We ran PBEsol+D3(BJ) on Al4P3N (Amm2) and found that its unit cell volume (Z = 2) is 274.5 Å³. When Ta2Ge (Pnma) is calculated with DFT (r2SCAN), the unit cell volume is 202.3 Å³ and the number of formula units Z is 4. We ran PET-MAD-S 1.6+D3(BJ) (machine-learned potential) on Li2Mo6P3Cl3 (Pm) and found that its volume of the unit cell (Z = 1) is 264.2 Å³. We ran TPSS on lithium hydride (LiH) (R3m) and found that its unit-cell volume (hexagonal axes) is 96.57 Å³, its number of formula units Z is 6 and its volume per atom is 8.047 Å³. When Al2AsBi (R3m) is calculated with DFT (LDA), the cell volume (hexagonal axes) is 316.3 Å³ and the number of formula units Z is 3. We ran LAK on calcium nitride fluoride (Ca2NF) (P-3m1) and found that its unit-cell volume is 63.41 Å³ and its number of formula units Z is 1. We ran DFT (r2SCAN) on AgZr2Mg2 (I4/mmm) and found that its unit cell volume is 210.9 Å³ and its number of atoms in the cell is 10. When LiZn5Sn5VN12 (Pc) is calculated with DFT (r2SCAN), the unit cell volume is 627.8 Å³, the number of atoms in the cell is 48 and the volume per atom is 13.08 Å³. We ran PBEsol+D3 on C20H10N2 (P-1) and found that its volume of the unit cell is 603.8 Å³, its number of formula units Z is 2 and its volume per atom is 9.435 Å³. When AuIr2Ti (P4/mmm) is calculated with DFT (PBEsol), the conventional cell volume is 58.84 Å³, the number of formula units Z is 1 and the volume per atom is 14.71 Å³. We ran r2SCAN+rVV10 on In3Ga5N7As (P3m1) and found that its cell volume V is 224.9 Å³ and its number of formula units Z is 1. We ran PET-OMat-S (machine-learned potential) on AlY3Mg2 (P-3m1) and found that its cell volume (6 atoms) is 155.0 Å³. When yttrium oxyorthogermanate (Y2GeO5) (Cmc21) is calculated with MACE-MPA-0 (machine-learned potential), the volume of the unit cell is 453.6 Å³, the number of formula units Z is 4 and the volume per atom is 14.17 Å³. We ran DFT (PBEsol) on Sc3Se (Cmcm) and found that its volume of the conventional unit cell (Z = 4) is 328.0 Å³. We ran hybrid DFT (HSE06) on Mg2SnSe4 (Pnma) and found that its volume of the unit cell is 709.5 Å³ and its number of formula units Z is 4. We ran DFT (r2SCAN) on Al4RhNi3 (P4/mmm) and found that its cell volume V (8 atoms) is 97.04 Å³. We ran DFT (LDA) on AlGaBSb3 (C2221) and found that its unit cell volume is 576.7 Å³ and its number of formula units Z is 4. We ran DFT (r2SCAN) on Al3Ir2RuSc3 (P-62m) and found that its unit-cell volume is 150.4 Å³ and its number of atoms in the cell is 9. When Fe6LiP4 (P-6m2) is calculated with DFT (r2SCAN) (remark: doubtful), the cell volume V (11 atoms) is 128.2 Å³ and the volume per atom is 11.66 Å³. We ran PET-OMAD-S (machine-learned potential) on BiSrAsS6 (P312) and found that its volume of the unit cell is 226.4 Å³, its number of formula units Z is 1 and its volume per atom is 25.16 Å³. When HgSbAsO6 (P312) is calculated with DFT (r2SCAN), the volume of the unit cell (9 atoms) is 112.0 Å³. We ran DFT (r2SCAN) on Ti2Zr2N3 (R-3m) and found that its unit-cell volume (hexagonal axes) is 258.5 Å³ and its number of formula units Z is 3. We ran rigid-ion Morse (force field) on Ca3BaO4 (P63/mmc) and found that its cell volume is 251.0 Å³ and its number of formula units Z is 2. We ran MACE-MPA-0 (machine-learned potential) on Ni2CoFe (Pmm2) and found that its unit cell volume is 89.77 Å³ and its number of formula units Z is 2.